Simulation summary

Formula; Space group; System; Functional; Result
cubic silica; Ia3̄d; under biaxial strain of +1.5% in the (111) plane, other dimensions fixed; PBEsol; "mean distance to the nearest neighbour 1.626 Å; shortest distance from O to its first shell of neighbours 1.625 Å; longest distance from O to its first shell of neighbours 1.631 Å"
hexagonal As1 B2 In1 Nb4; P6̄m2; -; r2SCAN; calculated band gap 0.00 eV